With DFT (r2SCAN), we obtain for MnAuSi$_{2}$ (Amm2) a magnetic moment per formula unit of 0.00 μB.
Calculations on CoCuAl5 (R3m) with MVS (remark: another spin order may be lower) yield a magnetic moment per formula unit of 0.89 μB.
With DFT (r2SCAN), we obtain for Cs3LuCl6 (I4/m) a magnetic moment per formula unit of 0.00 μB.
With r²SCAN+rVV10, we obtain for PtNb8S20 (C2/m) a magnetic moment per formula unit of 0.00 μB.
With DFT (r2SCAN), we obtain for ScHf$_{5}$N$_{5}$ (C2/m) a magnetic moment per formula unit of 0.00 μB.
With r²SCAN+D4, we obtain for Zr$_{3}$Te$_{2}$ (I4/mmm) a magnetic moment per formula unit of 0.00 μB.
With PBEsol+SOC, we obtain for Cs2RhF4Cl2 (I4/mmm) a magnetic moment per formula unit of 0.71 μB.
With r²SCAN+U, we obtain for 6H-BaCrO$_{3}$ (P6$_{3}$/mmc) a magnetic moment per formula unit of 0.00 μB.
With DFT (r2SCAN), we obtain for HfMn$_{3}$N (Pm-3m) a magnetic moment per formula unit of 8.12 μB.
With r²SCAN+rVV10, we obtain for Rb$_{4}$BiNp$_{3}$S$_{8}$ (R-3m) a magnetic moment per formula unit of 12.0 μB.
With hybrid DFT (HSE06), we obtain for HgCd$_{3}$S$_{4}$ (P-43m) a magnetic moment per formula unit of 0.00 μB.
With vdW-DF2, we obtain for CoSb$_{2}$O$_{3}$Br$_{2}$ (P-1) (remark: not the ground state) a magnetic moment per formula unit of 3.00 μB.